Calculations on LaYGeS (R3m) with r²SCAN+rVV10 yield a real part of the dielectric constant at a wavelength of 633 nm of 4.5 and an imaginary part of the dielectric function at 633 nm of 8.8. With r2SCAN, we obtain for SrCa3Pd (Amm2) a real part of the dielectric constant at a wavelength of 633 nm of -8.5 and an imaginary part of the dielectric function at 633 nm of 5.2. With r2SCAN, we obtain for Pd8CuZn2 (No. 12) a real part of the dielectric constant at a wavelength of 633 nm of -9.9 and an imaginary part of the dielectric function at 633 nm of 20. Calculations on Lu3Ru2Hg (No. 123) with r2SCAN yield a real part of the dielectric constant at a wavelength of 633 nm of -0.16 and an imaginary part of the dielectric function at 633 nm of 13. Calculations on La2Pd2Sn (No. 127) with r2SCAN yield a real part of the dielectric constant at a wavelength of 633 nm of -0.95 and an imaginary part of the dielectric function at 633 nm of 13. With r2SCAN, we obtain for TlMo3Se3 (No. 176) a real part of the dielectric constant at a wavelength of 633 nm of 19 and an imaginary part of the dielectric function at 633 nm of 4.1. Calculations on LaCoAl2 (No. 63) with r2SCAN yield a real part of the dielectric constant at a wavelength of 633 nm of 1.5 and an imaginary part of the dielectric function at 633 nm of 21. With r2SCAN, we obtain for BaPd2SnSb (No. 129) a real part of the dielectric constant at a wavelength of 633 nm of -7.5 and an imaginary part of the dielectric function at 633 nm of 9.2.